Computed values

Cs₂InGaF₆ (R3̄m, No. 166)
functional: r2SCAN meta-GGA
volume of the unit cell (hexagonal axes): 1250 Å³
number of formula units Z: 6
volume per atom: 20.83 Å³

NiZn2Al (P63/mmc)
functional: OFR2
volume of the unit cell (8 atoms): 107.5 Å³

AgZnGaSe₃ (Cm, No. 8)
functional: r2SCAN+rVV10
volume of the unit cell: 285.7 Å³
number of formula units Z: 2
volume per atom: 23.81 Å³

SrTiTe₃ (P6₃/mmc, No. 194)
functional: MACE-MPA-0 (machine-learned potential)
volume of the unit cell (Z = 2): 303.8 Å³

NiAs-type PtSb (P6₃/mmc, No. 194)
functional: PET-OMAD-S (machine-learned potential)
volume of the unit cell: 82.34 Å³
number of atoms in the cell: 4

CoNi₄Al₅ (P3m1, No. 156)
functional: DFT (PBEsol)
volume of the unit cell: 124.8 Å³
number of formula units Z: 1

GePoO4 (I41/amd)
functional: r2SCAN+D4
volume of the unit cell: 317.0 Å³
number of formula units Z: 4

TiNiCd (P-62m)
functional: DFT (PBEsol)
volume of the unit cell (9 atoms): 134.1 Å³

MgC2 (I4/mmm)
functional: DFT (PBE)
volume of the unit cell: 74.82 Å³
number of formula units Z: 2

Zn7Se2S4Te (Cm)
functional: r2SCAN meta-GGA
volume of the unit cell (Z = 2): 604.9 Å³

AuCuGa₂Te₄ (I4̄2m, No. 121)
functional: WC
volume of the unit cell (Z = 2): 451.2 Å³

HfAgSn2 (P4/mmm)
functional: rMS-RPBEl
volume of the unit cell: 83.92 Å³
number of formula units Z: 1